triclinic ordered AgTe0.25S1.75 (space group P1), (001) biaxial strain, ε_∥ = +3.6%, ε_⊥ = 0 by DD-RSH-CAM => calculated E_g 2.88 eV
orthorhombic ordered Ba0.5Sr0.5MgSe0.5S1.5 (space group Pmm2) by hybrid DFT (HSE06) => calculated E_g 3.02 eV
rhombohedral magnesium thioaluminate (MgAl2S4) (space group R-3m), Mg-on-Al antisite, in the growth limit that most favours this defect by r²SCAN+rVV10 with HSE06 band edges (remark: further charges may be stable) => defect formation enthalpy with the Fermi energy at midgap -0.22 eV
LiNbO3-type lithium tantalate, interstitial Li, in the growth limit that most favours this defect by r²SCAN with HSE06 band edges (remark: further charges may be stable) => energy of formation for net charge +1 with the electron chemical potential at the VBM -3.59 eV
BaSr3Pd (space group P-1) by r²SCAN+rVV10 => average net Bader charge per Ba atom 0.61 e, average net Bader charge per Sr atom 0.62 e, average net Bader charge per Pd atom -2.47 e
AgPd2AuO4 (space group P2/m) by DFT (r2SCAN) => plasma frequency 0.44 eV, v_F,rms 1.40 ×10⁵ m/s, λ × ρ_0 396 ×10⁻¹⁶ Ω m², min. plasma freq. 0.25 eV, maximum plasma frequency 0.57 eV, electrical resistivity times electron mean free path (ρ·λ) for transport along the best axis 250 ×10⁻¹⁶ Ω m²
orthorhombic Au2InSb (space group Amm2) by DFT (r2SCAN) => real part of the dielectric constant at a wavelength of 633 nm -26, imaginary permittivity ε″ at 633 nm 20
triclinic FrS3V (space group P-1) by r²SCAN+rVV10 => formation energy -1.16 eV/atom
tetragonal Al2GeSc (space group P4/mmm) by DFT (r2SCAN) => orbital-resolved DOS at E_F for Sc 3d (eV⁻¹ per Sc atom) 0.48, orbital-resolved DOS at E_F for Al 3p (eV⁻¹ per Al atom) 0.24, orbital-resolved DOS at E_F for Ge 4s (eV⁻¹ per Ge atom) 0.091, orbital-resolved DOS at E_F for Ge 4p (eV⁻¹ per Ge atom) 0.17
tetragonal HfNbO4 (space group I41md), start: r²SCAN by spin-polarised G₀W₀@r²SCAN (with r²SCAN+U's spin-orbit coupling added) => conduction band edge spin splitting (r2SCAN+G0W0 with SOC) 0.00 eV, position of the lowest empty d state relative to the CBM from r²SCAN-based G₀W₀ with spin-orbit coupling 0.00 eV
half-Heusler RhSbTi by DFT (r2SCAN) => r2SCAN band gap at 300 K 0.86 eV
monoclinic HgPS4Tl (space group P21/m) by r²SCAN+rVV10 => valence-band separation E_v1 − E_v2 0.00 eV